{"compound": "Cd₄GeS₅", "space_group": "I4/mmm, No. 139", "system": "on the lattice of Cd4SnS5", "method": "PBEsol", "min. optical phonon freq. at Γ (imag. as negative) [cm⁻¹]": -127.1}
{"compound": "Zn6Te5S", "space_group": "Cm", "system": "+2% biaxial strain in the (001) plane, other dimensions held", "method": "HSE06+D3(BJ)", "min. optical phonon freq. at Γ (imag. as negative) [cm⁻¹]": 41.26}
{"compound": "Ca2MgAl", "space_group": "P4/mmm", "method": "r²SCAN", "heat of formation [eV/atom]": -0.15}
{"compound": "HfNi12Zn3", "space_group": "P4/mmm", "method": "r²SCAN", "Hf 5d PDOS at E_F (states/eV/Hf atom)": 0.27, "Ni 3d PDOS at E_F (states/eV/Ni atom)": 0.66, "Zn 3d PDOS at E_F (states/eV/Zn atom)": 0.022}
{"compound": "CaV₂O₁₀P₂", "space_group": "Fdd2, No. 43", "system": "at 300 K", "method": "r2SCAN+U", "force from third-order IFCs as % of that from second-order IFCs at classical thermal displacements": 13, "100 × τ_4ph⁻¹/τ_total⁻¹ for heat-carrying modes": 17, "tunnelling contribution as a percentage of thermal conductivity": 18}
{"compound": "C₂H₈MgN₂O₄S₂", "space_group": "P2₁/c, No. 14", "system": "at 8 GPa", "method": "HSE06+BSE", "binding energy E_b of the lowest-energy direct exciton [eV]": 1.563, "refractive index at 589 nm including excitonic effects": 1.925}
{"compound": "Mg₂Ba₂As₂O", "space_group": "P6₃/mmc, No. 194", "method": "r2SCAN+rVV10", "bulk modulus [GPa]": 54}
{"compound": "CoLa₂H₆", "space_group": "Fm-3m, No. 225", "method": "the RPA on the volume (on r2SCAN's orbitals)", "RPA equilibrium volume [Å³ per atom]": 10.78}
{"compound": "InSe3", "space_group": "P1", "system": "holes", "method": "r2SCAN + SOC", "remark": "The undoped crystal's own electrons and holes change the coefficient by 10 μV/K or more up to 10¹⁹ per cm³ at 900 K, and the second set's often at heavier doping and lower temperature too. Those values, of which some even have their sign reversed, hang on the gap, and on giving electrons and holes the same relaxation time. r2SCAN usually makes a gap too narrow. HSE06 gives these bands a gap of 1.40 eV", "maximum power factor per unit relaxation time (PF/τ) at 300 K [×10¹⁰ W/(m K² s)]": 9.2, "maximum power factor per unit relaxation time (PF/τ) at 600 K [×10¹⁰ W/(m K² s)]": 17, "maximum power factor per unit relaxation time (PF/τ) at 900 K [×10¹⁰ W/(m K² s)]": 26}
{"compound": "Ce₃NaGeS₇", "space_group": "P6₃, No. 173", "system": "at 300 K", "method": "r²SCAN", "force from third-order IFCs as % of that from second-order IFCs at classical thermal displacements": 18, "100 × τ_4ph⁻¹/τ_total⁻¹ for heat-carrying modes": 4, "tunnelling contribution as a percentage of thermal conductivity": 11}
{"compound": "CsIO₃", "space_group": "Pmn2₁, No. 31", "method": "r²SCAN", "remark": "signs depend on the cell's orientation", "linear electro-optic coefficient r33 [pm/V]": -3.59, "linear electro-optic coefficient r51 [pm/V]": -2.78, "linear electro-optic coefficient r13 [pm/V]": -2.60, "linear electro-optic coefficient r42 [pm/V]": -0.35, "linear electro-optic coefficient r23 [pm/V]": -0.11}
{"compound": "Ir₃MgCa₂Ge₄", "space_group": "P-4m2, No. 115", "method": "r²SCAN", "L* (CIELAB colour)": 77, "a*": 5, "CIELAB b*": 6, "CIELAB chroma": 8}
{"compound": "Cu2InF6", "space_group": "Pnnm", "method": "r²SCAN", "mean force-constant self-term for Cu [N/m]": 130, "mean force-constant self-term for In [N/m]": 314, "mean force-constant self-term for F [N/m]": 96}
{"compound": "Y₂CBr₂", "space_group": "R-3m, No. 166", "system": "at 600 K", "method": "r2SCAN+rVV10", "a-axis κ_ph within one 100 nm crystallite [W m-1 K-1]": 3.6, "κ_L along b in a single 100 nm grain [W m-1 K-1]": 3.6, "c-axis κ_ph within one 100 nm crystallite [W m-1 K-1]": 0.46}
{"compound": "Th₄SiAs₃", "space_group": "P2/c, No. 13", "method": "r2SCAN+rVV10", "net spin moment [μB per atom]": 0.00}
{"compound": "Al₂Pt₅Ge", "space_group": "Pbam, No. 55", "method": "r²SCAN", "width of the photon-energy range with hyperbolic dispersion [eV]": 0.00, "average interband ε₂ between 800 and 2500 nm": 34}
{"compound": "HfZrS", "space_group": "C2/m", "method": "r²SCAN", "d_NN(Hf–S) [Å]": 2.58, "d_NN(Zr–S) [Å]": 2.60}
{"compound": "S", "space_group": "Cc", "method": "r2SCAN + SOC", "E_g (r2SCAN+SOC) [eV]": 2.16, "experiment": "S (native sulfur, Fddd): band gap = 2.6 eV (approximate)"}
{"compound": "melt-quenched amorphous Te-Ge (31 at.% Ge, balance Te)", "method": "r2SCAN with HSE06's shift", "remark": "a learned potential made the glass", "refractive index at a wavelength of 1550 nm": 4.547}
{"compound": "perovskite FeDyO₃", "system": "at 300 K", "method": "r2SCAN+U", "upper cut-off frequency enclosing 50% of the integrated spectral thermal conductivity κ(ω) [cm⁻¹]": 61, "upper cut-off frequency enclosing 90% of the integrated spectral thermal conductivity κ(ω) [cm⁻¹]": 236}
{"compound": "Np₂CuLiO₂Se₂", "space_group": "P-4m2, No. 115", "method": "r2SCAN shifted to the HSE06 gap", "computed excess of the optical onset over the energy gap [eV]": 0.10, "E_onset (direct absorption, α = 10/μm) [eV]": 2.57, "direct absorption coefficient at 589 nm [per μm]": 0.00, "limiting efficiency of a 0.5-micrometre-thick solar cell based on the direct absorption spectrum [%]": 13.7}
{"compound": "BaCN2", "space_group": "R-3c", "method": "r²SCAN", "net spin moment [μB per atom]": 0.00}
{"compound": "Al₂CuIr", "space_group": "Cmme, No. 67", "system": "V_Ir⁰ defect, 32-atom cell", "method": "HSE06", "density of states N(E) averaged over approximately E_F ± 0.4 eV [states/eV per atom]": 0.157}
{"compound": "ordered Cd₀.₆Hg₀.₄Se₀.₄Te₀.₆", "space_group": "Cm, No. 8", "system": "-0.8% biaxial strain in the (001) plane", "method": "MACE-MPA-0 (machine-learned potential)", "average volume per atom [Å³ per atom]": 34.1}
{"compound": "OsTe₂Cl₁₂", "space_group": "P-1, No. 2", "method": "r2SCAN+rVV10", "number of 5d electrons per osmium atom in filled states": 6.0, "Os 5d-band center vs. VBM (occupied states) [eV]": -3.56, "number of 5s electrons per tellurium atom in filled states": 1.4, "Te 5s-band center vs. VBM (occupied states) [eV]": -10.38, "number of 5p electrons per tellurium atom in filled states": 2.6, "number of 3p electrons per chlorine atom in filled states": 5.3}
{"compound": "FrCuCm₂S₄", "space_group": "Cmcm, No. 63", "method": "r2SCAN+rVV10", "d_NN(Cu–S) [Å]": 2.34, "Cm–S nearest-neighbor distance [Å]": 2.74, "d_NN(Fr–S) [Å]": 3.40}
{"compound": "CuPtNi₂", "space_group": "I-4m2, No. 119", "method": "r2SCAN + SOC", "orbital moment of Pt for a-axis magnetisation [Bohr magnetons]": 0.093}
{"compound": "AlAsO₄", "space_group": "C222₁, No. 20", "system": "-1% biaxial strain in the (001) plane", "method": "GLLB-SC", "electron effective mass m* [mₑ]": 0.63}
{"compound": "PdCoMgO₃", "space_group": "P3m1, No. 156", "method": "r2SCAN+U", "remark": "the magnetic order is undecided", "net spin moment [μB per atom]": 0.00}
{"compound": "MgSm₂Ge₂", "space_group": "P4/mbm, No. 127", "method": "r²SCAN", "average interband ε₂ between 800 and 2500 nm": 16}
{"compound": "Ir₉FeW₂", "space_group": "P4/mmm, No. 123", "method": "r²SCAN", "G [GPa]": 218, "Young's modulus [GPa]": 539, "Poisson ratio": 0.24, "D_calc [g cm⁻³]": 20.8, "bulk modulus [GPa]": 345, "elastic anisotropy (universal index)": 0.21}
{"compound": "Mo₃Nb₅", "space_group": "P4/mmm, No. 123", "system": "-1% biaxial strain in the (100) plane", "method": "r²SCAN", "min. optical phonon freq. at Γ (imag. as negative) [cm⁻¹]": 49.53}